Calculated properties

compound	space group	functional	result
TaMnRh2	P4/mmm	MACE-MPA-0 (machine-learned potential)	volume of the conventional unit cell (4 atoms) 59.02 Å³
HgCdTe2	I-42d	r²SCAN+rVV10	unit cell volume 554.6 Å³; number of formula units Z 4; volume per atom 34.66 Å³
BaPt2P3	P21/c	r2SCAN	unit cell volume 543.6 Å³; number of atoms in the cell 24; volume per atom 22.65 Å³
ordered Sr0.75Ca0.25S	Cmmm	r2SCAN	conventional cell volume (16 atoms) 423.5 Å³